First-principles data

When RaAuSF (space group P4/nmm, tetragonal) is calculated with SCAN, the cell volume V (Z = 2) is 174.7 Å³.
When GaNbO4 (space group F-43m) is calculated with BLYP, the conventional cell volume is 630.0 Å³, the number of atoms in the cell is 24 and the volume per atom is 26.25 Å³.